{"formula": "trigonal SbI3", "xc": "r2SCAN+rVV10", "electron DOS effective mass [mₑ]": 3.8, "effective conduction band density of states (300 K) [cm^-3]": 1.9e+20, "energy separation to the next conduction band [eV]": 0.01, "hole effective mass [mₑ]": 2.2, "effective hole mass for density of states calculations [mₑ]": 5.5, "effective density of states in the valence band at 300 K [cm^-3]": 3.3e+20}
{"formula": "monoclinic Na2Nb4O11", "sg": "Cc, monoclinic", "xc": "r2SCAN", "electron DOS effective mass [mₑ]": 2.1, "effective conduction band density of states (300 K) [cm^-3]": 7.9e+19, "energy separation to the next conduction band [eV]": 0.10, "hole effective mass [mₑ]": 4.0, "effective hole mass for density of states calculations [mₑ]": 4.7, "effective density of states in the valence band at 300 K [cm^-3]": 2.6e+20}
{"formula": "SrBOF3", "sg": "P21/c", "xc": "r2SCAN", "electron DOS effective mass [mₑ]": 0.57, "effective conduction band density of states (300 K) [cm^-3]": 1.1e+19, "energy separation to the next conduction band [eV]": 0.61, "hole effective mass [mₑ]": 8.9, "effective hole mass for density of states calculations [mₑ]": 7.7, "effective density of states in the valence band at 300 K [cm^-3]": 5.4e+20}
{"formula": "SrBi4Fe5O15", "sg": "P1", "xc": "r2SCAN+U", "electron DOS effective mass [mₑ]": 1.7, "effective conduction band density of states (300 K) [cm^-3]": 5.6e+19, "energy offset of the next same-spin conduction band [eV]": 2.47, "energy separation to the opposite-spin conduction band minimum [eV]": 1.87, "hole effective mass [mₑ]": 3.5, "effective hole mass for density of states calculations [mₑ]": 2.3}
{"formula": "rhombohedral Mg3PN", "sg": "R-3c, rhombohedral", "xc": "r2SCAN", "electron DOS effective mass [mₑ]": 0.72, "effective conduction band density of states (300 K) [cm^-3]": 1.5e+19, "energy separation to the next conduction band [eV]": 0.00, "hole effective mass [mₑ]": 0.48, "effective hole mass for density of states calculations [mₑ]": 0.52, "effective density of states in the valence band at 300 K [cm^-3]": 9.4e+18}
{"formula": "orthorhombic ScCmO3", "sg": "Pnma, orthorhombic", "xc": "r2SCAN", "electron DOS effective mass [mₑ]": 2.9, "effective conduction band density of states (300 K) [cm^-3]": 1.3e+20, "energy offset of the next same-spin conduction band [eV]": 0.15, "hole effective mass [mₑ]": 6.8, "effective hole mass for density of states calculations [mₑ]": 15, "effective density of states in the valence band at 300 K [cm^-3]": 1.4e+21}
{"formula": "rhombohedral Tl3Er3ZrSe8", "sg": "R-3m, rhombohedral", "xc": "r2SCAN+rVV10", "electron DOS effective mass [mₑ]": 1.1, "effective conduction band density of states (300 K) [cm^-3]": 3e+19, "energy separation to the next conduction band [eV]": 0.15, "hole effective mass [mₑ]": 0.31, "effective hole mass for density of states calculations [mₑ]": 0.37, "effective density of states in the valence band at 300 K [cm^-3]": 5.7e+18}
{"formula": "monoclinic InGaS2", "sg": "C2/c, monoclinic", "xc": "r2SCAN+rVV10", "electron DOS effective mass [mₑ]": 0.36, "effective conduction band density of states (300 K) [cm^-3]": 5.3e+18, "energy separation to the next conduction band [eV]": 2.17, "hole effective mass [mₑ]": 0.56, "effective hole mass for density of states calculations [mₑ]": 0.95, "effective density of states in the valence band at 300 K [cm^-3]": 2.3e+19}
{"formula": "rhombohedral Na4Sn2Si3O12", "sg": "R-3c, rhombohedral", "xc": "r2SCAN", "electron DOS effective mass [mₑ]": 0.42, "effective conduction band density of states (300 K) [cm^-3]": 6.9e+18, "energy separation to the next conduction band [eV]": 1.29, "hole effective mass [mₑ]": 2.2, "effective hole mass for density of states calculations [mₑ]": 2.4, "effective density of states in the valence band at 300 K [cm^-3]": 9.3e+19}
{"formula": "spinel MnO2", "xc": "r2SCAN+U", "electron DOS effective mass [mₑ]": 1.1, "effective conduction band density of states (300 K) [cm^-3]": 3e+19, "energy offset of the next same-spin conduction band [eV]": 0.00, "energy separation to the opposite-spin conduction band minimum [eV]": 0.11, "hole effective mass [mₑ]": 5.9, "effective hole mass for density of states calculations [mₑ]": 18}
{"formula": "tetragonal Rb2TaSBr5", "sg": "I4mm, tetragonal", "xc": "r2SCAN+rVV10", "electron DOS effective mass [mₑ]": 3.1, "effective conduction band density of states (300 K) [cm^-3]": 1.4e+20, "energy separation to the next conduction band [eV]": 0.67, "hole effective mass [mₑ]": 1.5, "effective hole mass for density of states calculations [mₑ]": 4.1, "effective density of states in the valence band at 300 K [cm^-3]": 2.1e+20}
{"formula": "trigonal CaAg2Se2", "sg": "P-3m1, trigonal", "xc": "r2SCAN", "electron DOS effective mass [mₑ]": 0.15, "effective conduction band density of states (300 K) [cm^-3]": 1.5e+18, "energy separation to the next conduction band [eV]": 2.04, "hole effective mass [mₑ]": 0.75, "effective hole mass for density of states calculations [mₑ]": 2.9, "effective density of states in the valence band at 300 K [cm^-3]": 1.2e+20}
{"formula": "triclinic Li4P2O7", "sg": "P-1, triclinic", "xc": "r2SCAN", "electron DOS effective mass [mₑ]": 0.61, "effective conduction band density of states (300 K) [cm^-3]": 1.2e+19, "energy separation to the next conduction band [eV]": 1.94, "hole effective mass [mₑ]": 7.7, "effective hole mass for density of states calculations [mₑ]": 14, "effective density of states in the valence band at 300 K [cm^-3]": 1.3e+21}
{"formula": "orthorhombic Sr2PN3", "sg": "Cmcm, orthorhombic", "xc": "r2SCAN", "electron DOS effective mass [mₑ]": 0.78, "effective conduction band density of states (300 K) [cm^-3]": 1.7e+19, "energy separation to the next conduction band [eV]": 0.63, "hole effective mass [mₑ]": 1.1, "effective hole mass for density of states calculations [mₑ]": 2.8, "effective density of states in the valence band at 300 K [cm^-3]": 1.2e+20}
{"formula": "tetragonal YAgSe2", "sg": "P-42_1m, tetragonal", "xc": "r2SCAN", "electron DOS effective mass [mₑ]": 0.41, "effective conduction band density of states (300 K) [cm^-3]": 6.5e+18, "energy separation to the next conduction band [eV]": 0.24, "hole effective mass [mₑ]": 0.59, "effective hole mass for density of states calculations [mₑ]": 0.57, "effective density of states in the valence band at 300 K [cm^-3]": 1.1e+19}
{"formula": "triclinic C9H11CdCl2NO6", "sg": "P-1, triclinic", "xc": "r2SCAN+rVV10", "electron DOS effective mass [mₑ]": 4.8, "effective conduction band density of states (300 K) [cm^-3]": 2.6e+20, "energy separation to the next conduction band [eV]": 0.08, "hole effective mass [mₑ]": 12, "effective hole mass for density of states calculations [mₑ]": 12, "effective density of states in the valence band at 300 K [cm^-3]": 1.1e+21}